Calculated properties

formula & space group & system & method & remark & result \\
\hline
triclinic C17H15NO5 & P-1 & - & r²SCAN+rVV10 & - & calculated minimum direct band gap 2.65 eV \\
trigonal LiSrCuF6 & P312 & [1-100] axis strained uniaxially by +0.75% & SevenNet-0 (machine-learned potential) & without LO-TO splitting & highest optical phonon frequency at Γ 437 1/cm \\